| formula | space group | method | result |
|---|---|---|---|
| hexagonal intermetallic Y8Pt | P-62m | DFT-r2SCAN | resistivity times mean free path along worst axis 68.8 ×10⁻¹⁶ Ω m²; spin polarisation of current 6 % |
| RbTl2UCl8 | P2/m | r2SCAN+rVV10 | site moments (U) 1.10 μB |